Simulation summary

TaInMn<sub>2</sub>O<sub>6</sub> [R3], Pb on the In site, 1 of 4 replaced by TM → computed maximum gap around the Fermi energy 0.781 eV, computed E<sub>gap</sub> (HOMO-LUMO) 0.000 eV
Sn<sub>2</sub>CN<sub>2</sub>O [Pccn], Ge on the N site, 1 of 16 replaced by LDA → computed maximum gap around the Fermi energy 0.530 eV, computed E<sub>gap</sub> (HOMO-LUMO) 0.088 eV
ordered In<sub>0.75</sub>Ga<sub>0.25</sub>Te<sub>0.5</sub>Se<sub>0.5</sub> [P3m1], Cl on the Se site (site 4 of 4), 1 of 12 replaced by HSE06+D3(BJ) → computed maximum gap around the Fermi energy 0.361 eV, computed E<sub>gap</sub> (HOMO-LUMO) 0.000 eV
TaSr<sub>3</sub>LiO<sub>6</sub> [R-3c], neutral Li-on-Ta antisite defect, supercell of 44 atoms by DD-RSH-CAM (remark: doubtful) → computed maximum gap around the Fermi energy 3.707 eV
Ga2Al5As2Sb5 [R3m], neutral Al-on-Sb antisite (site 2 of 5), 42-atom cell by TASK (remark: doubtful: the moment doesn't fit the electron count, so bands are partly filled on this k-mesh) → computed maximum gap around the Fermi energy 0.516 eV, computed E<sub>gap</sub> (HOMO-LUMO) 0.000 eV
MoCu<sub>2</sub>Se<sub>4</sub>, vanadium on the Mo site in a sheet, 1 of 4 replaced by HSE06 → computed maximum gap around the Fermi energy 1.187 eV, total spin magnetic moment of the cell 1 μB, largest on-site spin moment 0.129 μB
Mn<sub>3</sub>Rb<sub>2</sub>Se<sub>4</sub> [Ibam], neutral vacancy on the Se sublattice, supercell of 36 atoms by HSE06 (remark: not the ground state) → computed maximum gap around the Fermi energy 1.632 eV, computed E<sub>gap</sub> (HOMO-LUMO) 1.632 eV, total spin magnetic moment of the cell 60 μB, largest on-site spin moment 4.538 μB
GaReSi [P4/nmm], Al on the Ga site, 1 of 16 replaced by HSE06 → computed maximum gap around the Fermi energy 0.723 eV, computed E<sub>gap</sub> (HOMO-LUMO) 0.723 eV
Ag3PSe4 [Pmn21], Mg substituting for Ag (site 2 of 2), 1 in 12 by HSE06 → computed maximum gap around the Fermi energy 1.185 eV, computed E<sub>gap</sub> (HOMO-LUMO) 0.000 eV
CaBa<sub>2</sub>S<sub>3</sub> [P-3m1] by DD-r2SCANH → computed maximum gap around the Fermi energy 3.654 eV, computed E<sub>gap</sub> (HOMO-LUMO) 3.654 eV
ordered ZnS<sub>0.625</sub>Se<sub>0.125</sub>Te<sub>0.25</sub> [P3m1], neutral vacancy on the S sublattice (site 5 of 5), supercell of 64 atoms by DSH → computed maximum gap around the Fermi energy 1.147 eV, computed E<sub>gap</sub> (HOMO-LUMO) 1.147 eV
PdLi<sub>2</sub>Br<sub>6</sub> [P-31m], neutral vacancy on the Li sublattice, supercell of 27 atoms by LDA → computed maximum gap around the Fermi energy 0.933 eV, computed E<sub>gap</sub> (HOMO-LUMO) 0.000 eV
Zr<sub>2</sub>FeAgF<sub>11</sub> [C2/m] by r2SCAN+rVV10 → computed maximum gap around the Fermi energy 1.756 eV, computed E<sub>gap</sub> (HOMO-LUMO) 1.237 eV
Cr<sub>2</sub>MnSe<sub>4</sub> [Fd-3m], neutral interstitial O atom, supercell of 28 atoms by MS0 → computed maximum gap around the Fermi energy 0.880 eV, computed E<sub>gap</sub> (HOMO-LUMO) 0.880 eV
USeO<sub>5</sub> [P2<sub>1</sub>/m] by RS-DDH → computed maximum gap around the Fermi energy 4.524 eV, computed E<sub>gap</sub> (HOMO-LUMO) 4.524 eV
UY<sub>6</sub>O<sub>12</sub> [R-3] by DSH → computed maximum gap around the Fermi energy 5.279 eV, computed E<sub>gap</sub> (HOMO-LUMO) 5.279 eV
rocksalt ZnO [Fm-3m] by PBEsol → computed maximum gap around the Fermi energy 0.812 eV, computed E<sub>gap</sub> (HOMO-LUMO) 0.812 eV; vs measured: ZnO (wurtzite, P63mc): band gap 3.35 eV (300 K, direct)
CsRbTeSe [P3m1], neutral Se-on-Te antisite, 36-atom cell by PBEsol → computed maximum gap around the Fermi energy 0.506 eV, computed E<sub>gap</sub> (HOMO-LUMO) 0.506 eV
CrF<sub>5</sub> [Pbcm], Mn on the Cr site, 1 of 4 replaced by HSE06 (remark: doubtful) → computed maximum gap around the Fermi energy 1.782 eV
Al<sub>2</sub>ZnSe<sub>4</sub> [I4<sub>1</sub>/amd] by MN12-SX → computed maximum gap around the Fermi energy 2.631 eV, computed E<sub>gap</sub> (HOMO-LUMO) 2.631 eV; vs measured: Al2ZnSe4 (I-4): band gap 3.5 eV (single crystal, 298 K)
Zn<sub>2</sub>MgRb<sub>2</sub>Se<sub>4</sub> [C2/m], Ca on the Mg site, 1 of 4 replaced by HSE06 → computed maximum gap around the Fermi energy 2.898 eV, computed E<sub>gap</sub> (HOMO-LUMO) 2.898 eV
M-type GdTaO4 [C2/c], Lu substituting for Ta, 1 in 4 by HISS → computed maximum gap around the Fermi energy 3.573 eV, computed E<sub>gap</sub> (HOMO-LUMO) 2.759 eV, total spin magnetic moment of the cell 26 μB, largest on-site spin moment 6.943 μB
Al<sub>10</sub>Pb<sub>2</sub>Ga<sub>13</sub>N<sub>25</sub> [P1], closely spaced impurity pair by r2SCAN+rVV10 → computed maximum gap around the Fermi energy 1.723 eV, computed E<sub>gap</sub> (HOMO-LUMO) 0.593 eV
AlCaSiO<sub>4</sub>F [C2/c], Bi on the Si site, 1 of 4 replaced by HSE06 → computed maximum gap around the Fermi energy 2.703 eV, computed E<sub>gap</sub> (HOMO-LUMO) 1.577 eV, total spin magnetic moment of the cell 1 μB, largest on-site spin moment 0.257 μB
GaIn<sub>2</sub>PAs<sub>2</sub> [Pm] by r2SCAN+rVV10 → computed maximum gap around the Fermi energy 0.292 eV, computed E<sub>gap</sub> (HOMO-LUMO) 0.292 eV
HgAg<sub>2</sub>GeSe<sub>3</sub>Te [Cm] by HISS → computed maximum gap around the Fermi energy 0.697 eV, computed E<sub>gap</sub> (HOMO-LUMO) 0.697 eV
Ti<sub>3</sub>Sr<sub>2</sub>BaO<sub>9</sub> [P-3m1] by HSE06 → computed maximum gap around the Fermi energy 3.267 eV, computed E<sub>gap</sub> (HOMO-LUMO) 3.267 eV
pyrite-type PtP<sub>2</sub>, As on the P site, 1 of 32 replaced by r2SCAN → computed maximum gap around the Fermi energy 1.272 eV, computed E<sub>gap</sub> (HOMO-LUMO) 1.272 eV
Cu3V2O8 [P21/c], S substituting for O (site 1 of 4), 1 in 16 by SOGGA11 (remark: not the ground state; doubtful: the moment doesn't fit the electron count, so bands are partly filled on this k-mesh) → computed maximum gap around the Fermi energy 0.862 eV, computed E<sub>gap</sub> (HOMO-LUMO) 0.000 eV; vs measured: undoped Cu3V2O8 (phase not stated): band gap 2.0 eV (indirect)
Bi<sub>2</sub>MnMgS<sub>4</sub>Br<sub>2</sub> [C2/m] by GW (G₀W₀@r2SCAN) (remark: not the ground state) → computed maximum gap around the Fermi energy 2.252 eV, computed E<sub>gap</sub> (HOMO-LUMO) 2.252 eV
CdGaSbTe [R3m] by rMGGAC → computed maximum gap around the Fermi energy 1.565 eV, computed E<sub>gap</sub> (HOMO-LUMO) 1.565 eV
HgO [P3<sub>2</sub>21], Cd on the Hg site, 1 of 12 replaced by LDA → computed maximum gap around the Fermi energy 1.051 eV, computed E<sub>gap</sub> (HOMO-LUMO) 1.051 eV; vs measured: undoped HgO (Pnma): band gap 2.2 eV